Simulation summary

Q: What does r2SCAN meta-GGA give for Y3Pd2Ag3 [P-62m] (remark: metallic, and in good metals electrons carry most of the heat)?
A: The ratio of bulk to shear moduli (K/G) is 2.72, the longitudinal speed of sound is 3.98 km/s, the transverse acoustic velocity is 1.98 km/s, the mean sound velocity vm is 2.22 km/s, the Debye temperature θD is 237 K and the theoretical minimum κL is 0.57 W/(m·K).

Q: What does r2SCAN meta-GGA give for NaVTeO6 [P-31c]?
A: The unsigned quadrupole coupling constant (QCC) of V is 1.13 MHz, the highest-frequency V NQR line is 0.241 MHz, the zz component of the Te electric-field-gradient tensor in its principal axis system is 1.68 ×10²¹ V/m², the quadrupole asymmetry parameter for tellurium is 0.00, the zz component of the O electric-field-gradient tensor in its principal axis system is 7.98 ×10²¹ V/m² and the quadrupole asymmetry parameter for oxygen is 0.35.

Q: What does r2SCAN meta-GGA give for YbRu [Pm-3m]?
A: The average Bader charge of Yb is 1.30 e and the average Bader charge of Ru is -1.30 e.

Q: What does r2SCAN meta-GGA give for SrRuSn2 [P21/m]?
A: The shear modulus μ is 26.6 GPa, the Young's modulus (Y) is 71.0 GPa, the Poisson's ratio σ is 0.33, the ρ is 6.81 g/cm3, the incompressibility K is 71.1 GPa and the universal anisotropy index (5G_V/GR + KV/KR − 6) is 0.61.

Q: What does HSE06 hybrid DFT give for SrYScTe4 [P2/m] (+1.6% (001) biaxial strain)?
A: The average volume per atom is 36.6 Å³ per atom.

Q: What does HSE06+D3 give for palladium dioxide [P-3m1]?
A: The computed band-gap energy is 2.62 eV.

Q: What does HSE06 hybrid DFT give for MnIn [P6/mmm] (ε_[11-20] = -2%, uniaxial)?
A: The magnetic moment per atom is 1.99 μ_B/atom.

Q: What does r2SCAN meta-GGA give for Ti4RuGe [Cmmm]?
A: The computed band-gap energy is 0.00 eV.

Task: estimate the r2SCAN meta-GGA result for FePtAu2 [P4mm].
Answer: fractional change in magnetic moment per fractional change in volume 0.34 and incompressibility K 171 GPa

Q: What does r2SCAN+U+rVV10 give for RbV3Cl12 [P-3]?
A: The V atomic magnetic moment μ(V) is 1.20 μ_B.

Task: estimate the PET-OMAD-S (machine-learned potential) result for RuRh3Ga4 [P4/mmm].
Answer: lowest zone-centre optic mode frequency (negative when imaginary) 72.76 cm⁻¹

Q: What does r2SCAN+U give for Sr2CrSbO6 [P21/c]?
A: The mean local plus induced spin moment per Cr atom is 3 μ_B.

Q: What does r2SCAN+rVV10 give for Rb4Bi3UTe8 [R-3m]?
A: The magnitude of the U spin magnetic moment with spin-orbit coupling is 2.52 μ_B.

Q: What does r2SCAN meta-GGA give for Co20Al3B6 [Fm-3m] (calculated at 300 K) (remark: metallic, and in good metals electrons carry most of the heat; the lattice part leaves out scattering by electrons, so may be too high)?
A: The carrier thermal conductivity LσT at 300 K calculated with PBEsol is 11 W/(m·K), the lattice contribution to the thermal conductivity is 9.1 W/(m·K), the isotope-pure lattice thermal conductivity (LTC) is 9.1 W/(m·K), the κL at 100 nm grain size is 6.0 W/(m·K), the lattice thermal diffusivity is 2.5 mm²/s, the isochoric volumetric heat capacity is 3.59 MJ/(m³ K) and the heat-capacity-weighted anharmonic phonon linewidth as a percentage of frequency is 0.91.

Q: What does r2SCAN with HSE06 band edges give for a V_Y center in half-Heusler yttrium palladium bismuthide [F-43m] (under the most favorable growth conditions for the defect)?
A: The ΔHf (EF = E_VBM + Eg/2) is 0.88 eV.

Task: estimate the r2SCAN meta-GGA result for a configurationally random alloy of Mg0.75Hf0.25B2 [P6/mmm].
Answer: mixing energy 23.3 meV per atom, interaction parameter Ω 0.373 eV per shared site, ρ 4.84 g/cm3 and excess volume relative to Vegard's law 0.3 %

Task: estimate the HSE06+SOC result for a GaSb/Mg0.5625Cd0.4375Se heterostructure, pseudomorphic on GaSb(110).
Answer: VBM of GaSb relative to Mg0.5625Cd0.4375Se 1.989 eV, computed band gap Eg of GaSb 0.593 eV and computed band gap Eg of Mg0.5625Cd0.4375Se 2.331 eV

Q: What does r2SCAN meta-GGA give for Hf5In3P [P63/mcm]?
A: The Drude plasma frequency is 2.96 eV, the root-mean-square Fermi velocity is 3.83 ×10⁵ m/s, the product of electrical resistivity ρ and carrier mean free path λ is 22.3 ×10⁻¹⁶ Ω m², the ħω_p,min is 2.13 eV, the maximum Drude plasma frequency is 4.16 eV and the ρλ along the most favorable axis is 11.9 ×10⁻¹⁶ Ω m².

Q: What does r2SCAN+rVV10 give for 2H-niobium disulfide?
A: The average Bader charge of Nb is 1.73 e and the average Bader charge of S is -0.87 e.

Task: estimate the r2SCAN meta-GGA result for LaPt3Zn2 [P6/mmm].
Answer: incompressibility 155 GPa

Task: estimate the r2SCAN+rVV10 result for monolayer WSi2N4 on Pb(100).
Answer: unrelaxed work of separation W_sep 0.288 J m⁻², monolayer–substrate separation 3.57 Å, work function Φ of the contact 3.93 eV and vacuum level (VL) shift due to the added sheet -0.311 eV

Q: What does r2SCAN meta-GGA give for La7Co2In2 [Cmmm]?
A: The Drude plasma frequency is 2.34 eV, the root-mean-square Fermi velocity is 2.51 ×10⁵ m/s, the product of electrical resistivity ρ and carrier mean free path λ is 25.2 ×10⁻¹⁶ Ω m², the ħω_p,min is 2.07 eV, the maximum Drude plasma frequency is 2.72 eV and the ρλ along the most favorable axis is 19.5 ×10⁻¹⁶ Ω m².

Task: estimate the PBEsol+DMFT result for Hf2ZrVN4 [Pmmm].
Answer: maximum PM-phase persistent d-shell moment 2.183 μ_B and maximum instantaneous local moment of a d shell 2.552 μ_B

Task: estimate the r2SCAN shifted to the HSE06 gap result for CsCuBrF2 [Cmcm].
Answer: computed absorption onset energy minus bandgap 0.02 eV, direct-transition absorption onset at α = 10 × 10⁴ cm⁻¹ 3.06 eV, direct absorption coefficient at 589 nm 0.00 per μm and η_max of an ideal 0.5 μm thick solar cell (direct transitions only) 8.7 %

Q: What does r2SCAN meta-GGA give for a cubic spinel CuIn5S8(110) slab (terminated by a half-occupied layer of In2S4, with CuIn3S4 beneath, from the bulk band edges)?
A: The surface electron affinity (EA) is 5.38 eV.

Q: What does r2SCAN meta-GGA give for KGd(CO3)2 [C2/c]?
A: The max. phonon frequency is 1643 cm⁻¹, the highest LO phonon frequency at Γ is 1643 cm⁻¹, the mean phonon frequency is 521 cm⁻¹, the Debye temp. (from avg. phonon frequency) is 1000 K, the largest phonon band gap is 306 cm⁻¹ and the zero-point vibrational energy is 97.0 meV per atom.

Task: estimate the r2SCAN meta-GGA result for CrIr8 [I4/mmm].
Answer: chromium 3d density of states at the Fermi energy per eV per chromium atom 0.75 and iridium 5d density of states at the Fermi energy per eV per iridium atom 0.72

Task: estimate the HSE06 hybrid DFT result for wurtzite magnesium telluride (ε_[11-20] = -3%, uniaxial).
Answer: lowest zone-centre optic mode frequency (negative when imaginary) 39.16 cm⁻¹

Task: estimate the r2SCAN meta-GGA result for Sc3NiC4 [Immm].
Answer: shear modulus μ 132 GPa and Young's modulus (Y) 320 GPa

Q: What does PBEsol+DMFT at 600 K with a fixed double counting give for FeAlB [Cmcm] (double counting: fixed, bands: pbesol, kelvin: 600)?
A: The relative DMFT spectral weight of the magnetic ions at the poorer gap edge (taken as 0 for no gap or a gap set by a wide band) is 0.00 %.

Q: What does HSE06+SOC give for AgAlSiTe4 [I-4]?
A: The intrinsic electron or hole concentration at 900 K is 3.5e+15 cm⁻³.

Task: estimate the r2SCAN+U result for CuMg4O5 [C2/m].
Answer: maximum atomic magnetic moment μ_max 0.70 μ_B, spontaneous magnetization 0.00 T and energy change from FM to the most stable non-FM ordering -3 meV per magnetic atom